According to r²SCAN+rVV10, Sn0.72Hf0.28O2 glass (remark: a learned potential made the glass) has a mass density ρ_m of 7.284 g/cm³, a Young modulus of 122.627 GPa, an avg. CN of cations of 6.020, an average bond length d_avg of 2.079 Å and a formation energy per atom of -2.271 eV per atom.

According to r²SCAN+rVV10, SrSn4Se8 [R-3m] has a Fermi-level density of states g(E_F) in the presence of SOC of 0.41 per eV per atom.

According to HSE06+SOC, electrons in the conduction band of In2AgPSe2 [No. 119] has a thermopower at 300 K for a doping level of 1e+18 cm⁻³ of -196 μV/K and a thermopower at 300 K for a doping level of 1e+19 cm⁻³ of -63 μV/K.

According to r2SCAN, VMnNiPt intermetallic [No. 47] has an elastic constant C44 of 138 GPa, an elastic constant C55 of 147 GPa and an elastic constant C66 of 153 GPa.

At the r²SCAN+rVV10 level, P41212 Ti5Si4(001) on P4/nmm BaHCl(001) shows a minimum distance across the interface d_min of 2.40 Å and an interface dipole of 0.72 eV.

At the r2SCAN level, La3NiIr2Sn3 intermetallic [No. 189] shows a Fermi-level density of states g(E_F) in the presence of SOC of 0.44 per eV per atom.

At the SevenNet-0 (machine-learned potential) level, Ti2ZnGa intermetallic [No. 123] shows a lowest Γ-point phonon frequency excluding acoustic modes (imaginary reported as negative) of 121.2 1/cm.

At the r2SCAN level, 4H-aluminium nitride shows a F_vib including zero-point energy at 50 K of 99 meV/atom, a F_vib including zero-point energy at 100 K of 99 meV/atom, a F_vib including zero-point energy at 200 K of 96 meV/atom, a F_vib including zero-point energy at 298 K of 88 meV/atom, a F_vib including zero-point energy at 600 K of 36 meV/atom and a F_vib including zero-point energy at 1000 K of -84 meV/atom.

At the rVV10 level, YTeBr [No. 59] (+1% (001) biaxial strain) shows a lowest Γ-point phonon frequency excluding acoustic modes (imaginary reported as negative) of 47.29 1/cm.

According to r²SCAN+rVV10, C10H16N4O8P2 [P-1] has an average volume per atom of 8.9 Å^3/atom.

According to r²SCAN+rVV10, stannite-type HgCu2GeTe4 has an elastic constant C11 of 74.1 GPa, an elastic constant C12 of 44.8 GPa, an elastic constant C13 of 45.8 GPa, an elastic constant C33 of 70.8 GPa, an elastic constant C44 of 31.4 GPa and an elastic constant C66 of 31.0 GPa.

According to r²SCAN with HSE06 band edges, substitutional Li on the Sr site in Sr9Cu2Zn4O14 (strontium copper zinc oxide) [No. 12] (crystallographic site 4i, (x, y, z) = (0.19, 0, 0.07)) (remark: further charges may be stable) has a zero-phonon line energy E_ZPL for capture of an electron by the defect with charge 0 of 2.49 eV, a d_FC (electron capture, initial charge state 0) of 0.77 eV, a mean phonon energy of the q → q − 1 electron-capture transition with q = 0 of 56 meV, a HR factor S, lower limit (e⁻ capture, charge state 0) of 13.8, a classical CC-diagram barrier to nonradiative electron trapping by a defect of charge 0 of 0.96 eV and a vertical emission energy for radiative electron capture by the 0 state of 1.72 eV.

According to PBEsol, Mn3SO8 [No. 3] (remark: not the ground state) has a magnetic moment per atom of 0.77 μB per atom.

At the OFR2 level, Ba4MgIn intermetallic [No. 123] (remark: doubtful: it includes the strain energy of another functional's geometry) shows a formation energy per atom of -0.21 eV per atom.

At the r2SCAN level, Mg16HfAl12 intermetallic [No. 160] shows a Hf-site V_zz of -1.31 ×10²¹ V/m², an asymmetry parameter of the electric field gradient at Hf of 0.00, an unsigned quadrupole coupling constant (QCC) of Hf of 107 MHz and a highest nuclear quadrupole resonance frequency of hafnium of 22.8 MHz.

At the r²SCAN with HSE06 band edges level, AgOs/a-HfSiO4 (remark: a learned potential made the glass; doubtful) shows a hole Schottky barrier of 4.612 eV.

According to r²SCAN+rVV10, the (001) facet of thallous carbonate (Tl2CO3) [No. 12] (O-terminated, with Tl beneath) has an outward displacement of the outermost O atoms relative to the slab centre of -0.24 Å.

At the r2SCAN level, K2Na3B3 (potassium sodium boride) [No. 123] (non-spin-polarized) shows a mass per unit volume of 1.13 g/cm³, an E_coh of 2.94 eV per atom and a Fermi-level density of states of 0.349 per eV per atom.

According to r2SCAN, Mg3WPd12 intermetallic [No. 123] has a calculated band gap of 0.00 eV.

At the r²SCAN+SOC level, electrons in the conduction band of palladium(IV) oxide (PdO2) [No. 58] (remark: The undoped crystal's own electrons and holes change the coefficient by 10 μV/K or more up to 10²⁰ per cm³ at 600 K and up to 10²⁰ at 900 K, and the second set's often at heavier doping and lower temperature too. Those values hang on the gap, and on giving electrons and holes the same relaxation time. r2SCAN usually makes a gap too narrow. HSE06 gives these bands a gap of 1.41 eV) shows a thermopower at 300 K for a doping level of 1e+18 cm⁻³ of -695 μV/K, a thermopower at 300 K for a doping level of 1e+19 cm⁻³ of -501 μV/K, a thermopower at 300 K for a doping level of 1e+20 cm⁻³ of -306 μV/K and a thermopower at 300 K for a doping level of 1e+21 cm⁻³ of -135 μV/K.

At the r²SCAN+rVV10 with HSE06 band edges level, single-layer SnS/W(110) (remark: the sheet didn't stay whole; this method failed a lab check: a barrier's change between two contacts, against spectra) shows an electron Schottky barrier of 0.752 eV and a hole Schottky barrier of 1.385 eV.

At the DD-RSH-CAM level, AuSiAs [No. 160] (uniaxial strain ∥ [11-20]: +1.5%) shows a calculated minimum direct band gap of 1.937 eV.

According to r2SCAN, PdCuGa6 [C2/m] has an unscreened Drude plasma frequency ħω_p of 6.72 eV, a smallest principal value of unscreened ħω_p of 5.83 eV, an energy of the lowest-lying plasmon of 14.28 eV, a plasmonic quality factor −ε_1/ε_2 at 633 nm of 0.42, a solar absorptivity of the opaque material of 27 % and a daylight transmission at 10 nm thickness of 13 %.

At the r²SCAN+D3(BJ) level, Re3S5Se [No. 156] shows a lowest Γ-point phonon frequency excluding acoustic modes (imaginary reported as negative) of 23.04 1/cm.

At the r²SCAN+rVV10 level, SbTe [No. 164] shows a mean onsite force constant of the antimony atoms of 74 N/m and a mean onsite force constant of the tellurium atoms of 65 N/m.

According to r2SCAN, the (101) facet of yavapaiite-type BaTiP2O8 has a specific surface energy of 0.64 J/m2.

According to r²SCAN+rVV10, zirconium phosphite (Zr(HPO3)2) [No. 164] has an unsigned quadrupole coupling constant (QCC) of H of 0.120 MHz, a highest nuclear quadrupole resonance frequency of hydrogen of 0.090 MHz, a P-site V_zz of -3.05 ×10²¹ V/m², an asymmetry parameter of the electric field gradient at P of 0.00, an O-site V_zz of 8.70 ×10²¹ V/m² and an asymmetry parameter of the electric field gradient at O of 0.07.

At the r²SCAN+SOC level, positive charge carriers (holes) in CuSrSbTe3 [No. 11] (remark: The undoped crystal's own electrons and holes change the coefficient by 10 μV/K or more up to 10¹⁹ per cm³ at 600 K and up to 10²⁰ at 900 K, and the second set's often at heavier doping and lower temperature too. Those values, of which some even have their sign reversed, hang on the gap, and on giving electrons and holes the same relaxation time. r2SCAN usually makes a gap too narrow. HSE06 gives these bands a gap of 0.89 eV) shows a maximum PF/τ at 300 K of 13 ×10¹⁰ W/(m K² s), a maximum PF/τ at 600 K of 17 ×10¹⁰ W/(m K² s) and a maximum PF/τ at 900 K of 18 ×10¹⁰ W/(m K² s).

At the SevenNet-0 (machine-learned potential) level, La2FeAlO6 (lanthanum iron aluminum oxide) [No. 87] (remark: not the ground state) shows a lowest Γ-point phonon frequency excluding acoustic modes (imaginary reported as negative) of -105.4 1/cm.

According to r2SCAN, ZnCu2SiTeS3 [No. 8] has a mass per unit volume of 4.65 g/cm³, an energy relative to the most stable decomposition products of 50 meV/atom and an E_coh of 3.65 eV per atom.

According to PBE0, RbCrSnSe4 [P1] (P1 order with 67% unlike pairs) has a largest atomic spin magnetic moment of 3.147 μB.

According to r2SCAN, Ti3Se (titanium selenide) [No. 63] has a magnetic moment per atom of 0.00 μB per atom.